Task: estimate the r²SCAN+rVV10 result for rhombohedral Li2PbSnBr6 (space group R3).
Answer: ⟨V_Bader⟩(Li) 3.9 Å3, ⟨V_Bader⟩(Pb) 26.7 Å3, ⟨V_Bader⟩(Sn) 25.3 Å3 and ⟨V_Bader⟩(Br) 37.5 Å3

Task: estimate the r²SCAN+rVV10 result for hexagonal La(0001)/monoclinic Cu2SiS3(010) (remark: this method failed a lab check: work of separation).
Answer: interface separation energy 2.25 J/m2